Zr$_6$Ta$_2$Mo$_2$C$_9$ (zirconium tantalum molybdenum carbide) [R$\bar{3}$m]
functional: DFT-r2SCAN
ρ: 8.45 g cm⁻³
energy relative to competing phases: 29 meV per atom
atomization energy per atom: 7.63 eV atom⁻¹
D(E$_F$): 0.31 per eV per atom

RbNaHgCl$_4$ (rubidium sodium mercury chloride) [P2$_1$]
functional: r2SCAN+rVV10
ρ: 3.77 g cm⁻³
energy relative to competing phases: 68 meV per atom
atomization energy per atom: 2.73 eV atom⁻¹

TlVMo3S8 [R-3m]
functional: DFT-r2SCAN
ρ: 4.53 g cm⁻³
energy relative to competing phases: -2 meV per atom
atomization energy per atom: 4.61 eV atom⁻¹

L12 Pt3Sn [Pm-3m]
functional: DFT (LDA)
ρ: 18.55 g cm⁻³
D(E$_F$): 0.31 per eV per atom